| Compound | Symmetry | Method | Result |
|---|---|---|---|
| Lu$_{7}$Cs$_{2}$CCl$_{18}$ | R-3 | r2SCAN+rVV10 | volume of the unit cell (hexagonal axes) 2181 Å³; number of formula units Z 3 |
| Cs$_{3}$Sb$_{2}$Br$_{9}$ (cesium antimony bromide) | P-3m1 | r²SCAN | cell volume (Z = 1) 540.3 Å³ |
| TiZrBa$_{2}$O$_{6}$ | Fm-3m | rigid-ion Morse (force field) | conventional cell volume 548.4 Å³; number of atoms in the cell 40 |
| Hf$_{2}$LaTlS$_{6}$ | P2$_{1}$/m | r2SCAN+rVV10 | conventional cell volume 461.0 Å³; number of atoms in the cell 20 |
| MnSi (manganese monosilicide) | Pm-3m | SCAN | volume of the conventional unit cell (2 atoms) 20.98 Å³ |
| TeSnO$_{4}$ | P2$_{1}$3 | CHGNet 0.3.0 (machine-learned potential) | unit cell volume 408.5 Å³; number of formula units Z 4; volume per atom 17.02 Å³ |
| Co2CrO6 | P-31m | r2SCAN+rVV10 | unit cell volume 87.57 Å³; number of atoms in the cell 9; volume per atom 9.730 Å³ |
| SnB$_{2}$ZrS$_{3}$O$_{3}$ | P1 | r2SCAN+rVV10 | conventional cell volume 173.0 Å³; number of formula units Z 1; volume per atom 17.30 Å³ |